Crystal & Symmetry & Functional & Result \\
\hline
Zr$_{3}$NiRhIrAl$_{3}$ & P-6, no. 174 & r²SCAN & unsigned quadrupole coupling constant (QCC) of Al 3.14 MHz; Al NQR frequency ν$_{NQR}$ (highest line) 0.894 MHz \\
Sr$_{2}$Ni$_{4}$GeP$_{3}$ & P-4m2, no. 115 & r²SCAN & unsigned quadrupole coupling constant (QCC) of Ge 71.4 MHz; Ge NQR frequency ν$_{NQR}$ (highest line) 11.9 MHz \\